DFT results

According to DFT-r2SCAN, delta′-NbN (space group P6<sub>3</sub>/mmc, hexagonal) has a width of hyperbolic range of 0.16 eV and a mean interband ε2 from 800 to 2500 nm of 6.9.

According to r2SCAN+U, garnet-type Mn<sub>3</sub>Fe<sub>2</sub>Ge<sub>3</sub>O<sub>12</sub> has a nearest neighbours (Ge–O) of 1.76 Å, a nearest neighbours (Fe–O) of 2.01 Å and a nearest neighbours (Mn–O) of 2.31 Å.

At the DFT-HSE06 level, rhombohedral ordered Ba<sub>0.5</sub>Ca<sub>0.5</sub>F (space group R-3m, rhombohedral) shows a calculated band gap of 0.00 eV.

According to r2SCAN+SOC, holes in Zn2(BO3)(OH) (space group P21) has a Seebeck coefficient at 900 K (doping 1e+18 per cm³) of 822 μV/K, a Seebeck coefficient at 900 K (doping 1e+19 per cm³) of 623 μV/K, a Seebeck coefficient at 900 K (doping 1e+20 per cm³) of 425 μV/K and a Seebeck coefficient at 900 K (doping 1e+21 per cm³) of 225 μV/K.

In experiments on Ba3GeS5 (Pnma), the band gap is 3.0 eV (orthorhombic, single crystal). At the DFT-HSE06 level, orthorhombic Ba<sub>3</sub>GeS<sub>5</sub> (space group Pnma, orthorhombic) (structure from r2SCAN with the rVV10 vdW correction) shows a calculated least direct gap of 3.27 eV.

According to DFT-r2SCAN, monoclinic BaLa<sub>3</sub>O<sub>3</sub> (space group Pm, monoclinic) has a magnetic moment of 0.01 μB/atom.

At the DFT-r2SCAN level, tetragonal LaRhSi<sub>3</sub> (space group I4mm, tetragonal) shows a permittivity at 633 nm (ε1) of -0.22 and a permittivity at 633 nm (ε2) of 19.

According to DFT-r2SCAN, monoclinic Mg<sub>2</sub>NbNi<sub>3</sub>Sb<sub>3</sub> (space group Cc, monoclinic) has a bulk modulus of 111 GPa.

Experimentally, LiNbO3 (R3c) has a static permittivity of 28 (single crystal, along polar axis). At the revPBE level, ferroelectric LiNbO3 (space group R3c) shows a static dielectric constant of 34.7.

According to DFT (LDA), a neutral Ba vacancy (site 1 of 2) in Ba2BiNbO6 (space group R3) (30-atom cell) has a largest spin moment on one atom of 0.000 μB.

At the DFT-r2SCAN level, tetragonal BaZn<sub>3</sub>In (space group I4mm, tetragonal) shows a lowest optical phonon at the zone centre (negative if imaginary) of 39.33 cm⁻¹.

According to DFT-r2SCAN, tetragonal MgRhPd<sub>2</sub>B (space group P4/mmm, tetragonal) has a states at the Fermi level of 0.045 per eV per atom.